ScHfMn4 (F-43m) by DFT (r2SCAN) => largest spin magnetic moment in an atom-centered sphere 3.08 Bohr magnetons, mean spin splitting ⟨ΔEs⟩ of the filled bands (topmost 1 eV) 0.202 eV, average spin splitting in the lowest 1 eV of unoccupied states 0.12 eV, max. current spin polarization P_max 23 %, ΔE (lowest non-altermagnetic order minus lowest altermagnetic order) 9.2 meV per magnetic atom
Cr2Sc4Si3C3 (C2/c) by DFT (r2SCAN) => largest spin magnetic moment in an atom-centered sphere 1.33 Bohr magnetons, ΔE (lowest non-altermagnetic order minus lowest altermagnetic order) -37 meV per magnetic atom
IrCoLa (C2/m) by DFT (r2SCAN) => largest spin magnetic moment in an atom-centered sphere 1.74 Bohr magnetons, ΔE (lowest non-altermagnetic order minus lowest altermagnetic order) -128 meV per magnetic atom
U2PaCs3O9 (P-3m1) by DFT (r2SCAN) => largest spin magnetic moment in an atom-centered sphere 0.94 Bohr magnetons
RuVAs (Pnma) by DFT (r2SCAN) => largest spin magnetic moment in an atom-centered sphere 1.82 Bohr magnetons, mean spin splitting ⟨ΔEs⟩ of the filled bands (topmost 1 eV) 0.038 eV, average spin splitting in the lowest 1 eV of unoccupied states 0.059 eV, ΔE (lowest non-altermagnetic order minus lowest altermagnetic order) 22 meV per magnetic atom
TiH2I3 (P63/mmc) by r2SCAN+U+rVV10 => largest spin magnetic moment in an atom-centered sphere 0.90 Bohr magnetons, ΔE (lowest non-altermagnetic order minus lowest altermagnetic order) -0.7 meV per magnetic atom
BaCo(PO4)F (P212121) by r2SCAN+U => largest spin magnetic moment in an atom-centered sphere 2.58 Bohr magnetons, ΔE (lowest non-altermagnetic order minus lowest altermagnetic order) -3.5 meV per magnetic atom
ZrTiCo (Imma) by DFT (r2SCAN) => largest spin magnetic moment in an atom-centered sphere 0.45 Bohr magnetons
CeIrAlH2 (P63/mmc) by DFT (r2SCAN) => largest spin magnetic moment in an atom-centered sphere 0.89 Bohr magnetons, ΔE (lowest non-altermagnetic order minus lowest altermagnetic order) -14 meV per magnetic atom
SrMnTa2N4 (Cmcm) by DFT (r2SCAN) => largest spin magnetic moment in an atom-centered sphere 2.60 Bohr magnetons
AlCmO3 (R-3c) by DFT (r2SCAN) => largest spin magnetic moment in an atom-centered sphere 6.44 Bohr magnetons
Rh2LaAs2 (P4/nmm) by DFT (r2SCAN) => largest spin magnetic moment in an atom-centered sphere 0.35 Bohr magnetons